Calculated properties

According to BEEF-vdW, AlPS (space group #62) has a unit cell volume of 562.1 Å³ and a number of formula units Z of 8.
According to PET-OMAD-S (machine-learned potential), CaHg2Zn2Se5 (space group I-4m2) has a unit cell volume of 539.2 Å³, a number of atoms in the cell of 20 and a volume per atom of 26.96 Å³.
According to vdW-DF-cx, Mg(OH)2 (space group #43) has a unit cell volume (Z = 8) of 294.8 Å³.
According to GGA-PBEsol, CaTi2O4 (space group Cmcm) has a unit cell volume (28 atoms) of 294.3 Å³.
According to r²SCAN, PbPtS2 (space group P4212) has a unit cell volume (8 atoms) of 178.4 Å³.
According to r²SCAN+U, CuFe5O8 (space group F-43m) has a unit cell volume of 599.8 Å³, a number of atoms in the cell of 56 and a volume per atom of 10.71 Å³.
According to r²SCAN+rVV10, CuMgCrTe3 (space group C2/m) has a unit cell volume (Z = 4) of 580.3 Å³ and a volume per atom of 24.18 Å³.
According to r²SCAN+D3(BJ), Ca2CdI6 (space group #162) has a unit cell volume (Z = 1) of 352.6 Å³.
According to r²SCAN, Pd3InSi4 (space group Pm) has a unit cell volume (Z = 10) of 1384 Å³ and a volume per atom of 17.30 Å³.
At the SevenNet-0 (machine-learned potential) level, δ-Ni2Si shows a unit cell volume of 131.3 Å³ and a number of formula units Z of 4.
At the GGA-PBE level, CuAlW2O8 (space group #3) shows a unit cell volume of 128.0 Å³ and a number of formula units Z of 1.
At the GGA-PBE level, BaAg5 (space group P6/mmm) shows a unit cell volume of 147.5 Å³, a number of formula units Z of 1 and a volume per atom of 24.59 Å³.
According to r²SCAN, CeUN2H (space group #129) has a unit cell volume (10 atoms) of 137.0 Å³.
According to r²SCAN, PtZn4 (space group #63) has a unit cell volume (Z = 4) of 279.4 Å³.
At the r²SCAN+rVV10 level, Rb2PdC2 (space group #162) shows a unit cell volume (15 atoms) of 389.2 Å³.
According to r²SCAN, Hf6In2N (space group Fm-3m) has a unit cell volume of 701.3 Å³, a number of formula units Z of 4 and a volume per atom of 19.48 Å³.